Simulation summary

Mn4NiAuN2 in P-6m2 by r²SCAN → resistivity × MFP, worst axis 42.7 ×10⁻¹⁶ Ω m²
IrPd₃Al₄ in P4/mmm by r²SCAN → resistivity × MFP, worst axis 11.2 ×10⁻¹⁶ Ω m²
Ti₃Mn₄Ge₄ in Immm by r²SCAN → resistivity × MFP, worst axis 43.7 ×10⁻¹⁶ Ω m², charge-current spin polarization Pj 13 %
Ba₆GeO₂ in C2/m by r2SCAN+rVV10 → resistivity × MFP, worst axis 256 ×10⁻¹⁶ Ω m², charge-current spin polarization Pj 79 %
CaPt₂AlGe in P4/nmm by r²SCAN → resistivity × MFP, worst axis 20.9 ×10⁻¹⁶ Ω m²
Y₃Pd₇ in C2/m by r²SCAN → resistivity × MFP, worst axis 22.0 ×10⁻¹⁶ Ω m²
Hf2RhIr in Cmcm by r²SCAN → resistivity × MFP, worst axis 59.8 ×10⁻¹⁶ Ω m²
In3Ga9Al2 in Immm by r²SCAN → resistivity × MFP, worst axis 14.0 ×10⁻¹⁶ Ω m²